Compound	Space group	Method	Spin magnetisation [T]
Mn-Ni-Ga compound Mn$_{3}$Ni$_{12}$Ga	P4/mmm	r2SCAN + SOC	1.14
manganese aluminum silicide Mn$_{4}$Al$_{13}$Si$_{4}$	F$\bar{4}$3m	r2SCAN + SOC	0.06
Nb-Mn-Co compound Nb$_{2}$MnCo$_{9}$	P4/mmm	r2SCAN + SOC	1.08
Mo-Fe-Ir compound Mo$_{3}$Fe$_{8}$Ir	P3m1	r2SCAN + SOC	1.53